Simulation summary

Ag3 Ba2 Ge1 In3 Li1 [P-4m2, No. 115] by PET-OMat-S (machine-learned potential) (remark: doubtful: it relaxed to a cell whose proportions differ from the given one's by over 8%) => unit cell volume (10 atoms) 270.7 Å³
normal spinel copper(II) gallate by SevenNet-l3i5 (machine-learned potential) (remark: not the ground state) => cell volume V 600.5 Å³, number of formula units Z 8
As4 Ca1 Hf1 Y2 [P2/m, No. 10] by DFT (r2SCAN) => cell volume (8 atoms) 188.2 Å³
B1 Ga3 W2 Zr3 [P63/mcm, No. 193] by DFT (r2SCAN) => conventional cell volume (Z = 2) 292.5 Å³
Li1 Na2 S4 Ta1 [P-42m, No. 111] by PET-OMat-S+D3(BJ) (machine-learned potential) => cell volume (Z = 1) 272.0 Å³
S2 Se2 Te3 Zn7 [R3m, No. 160] by DFT (PBEsol) => cell volume V (hexagonal axes, 42 atoms) 999.4 Å³
Nb1 O3 Ta1 [Cm, No. 8] by PET-MAD-S 1.6 (machine-learned potential) => volume of the conventional unit cell 229.7 Å³, number of formula units Z 4
Er4 Fe1 Li1 [F-43m, No. 216] by DFT (PBE) => conventional cell volume 2377 Å³, number of formula units Z 16
Br1 I1 Te1 Zr1 [R3m, No. 160] by r2SCAN+D3(BJ) => unit cell volume (hexagonal axes) 395.0 Å³, number of formula units Z 3
Al1 Ga9 In2 S9 Se3 [P31m, No. 157] by MACE-MPA-0+D3(BJ) (machine-learned potential) => cell volume 568.2 Å³, number of formula units Z 1, volume per atom 23.68 Å³
Nb1 Ru2 Ti1 [P4/mmm, No. 123] by DFT (PBE) => cell volume V (4 atoms) 61.05 Å³, volume per atom 15.26 Å³
Au16 Sc1 Y15 [Fm-3m, No. 225] by DFT (r2SCAN) => conventional cell volume (Z = 4) 2924 Å³
Hf3Se2S4 [P-1] by PET-OMAD-S+D3(BJ) (machine-learned potential) => unit cell volume (Z = 1) 190.1 Å³, volume per atom 21.12 Å³
Fe1 Mn3 Pt4 [P4/mmm, No. 123] by DFT-LDA (remark: not the ground state; doubtful: the cell isn't fully relaxed) => unit cell volume (Z = 1) 104.2 Å³
Cu4 Ge2 Ti3 [P-62m, No. 189] by r2SCAN+SOC => unit cell volume (9 atoms) 125.9 Å³, volume per atom 13.98 Å³
ordered Si1.5Ge0.5C [I-4m2, No. 119] by DFT (PBEsol) => volume of the conventional unit cell 158.3 Å³, number of atoms in the cell 12